Calculated properties

According to r2SCAN+rVV10, RbLiUSe3 (P21/m) has a ΔEf of -1.54 eV atom⁻¹.

According to r²SCAN, Ca6AuZn5 (Cmmm, #65) has a ΔEf of -0.33 eV atom⁻¹.

At the r2SCAN+U level, MgTi3V5O16 (P1, #1) shows a ΔEf of -2.77 eV atom⁻¹.

At the PBEsol level, Sr2Au2Sb (Immm, #71) shows a ΔEf of -0.78 eV atom⁻¹.

At the r²SCAN level, BaEuCd4 (P6/mmm, #191) shows a ΔEf of -0.39 eV atom⁻¹.

At the SevenNet-l3i5 (machine-learned potential) level, V2Ir3Mg (P4/mmm, #123) shows a ΔEf of -0.57 eV atom⁻¹.

According to PBEsol, CdPbSSe (R3m, #160) has a ΔEf of -0.42 eV atom⁻¹.

According to LDA, W2SiGe3 (Amm2) (remark: doubtful: it includes the strain energy of another functional's geometry) has a ΔEf of -0.11 eV atom⁻¹.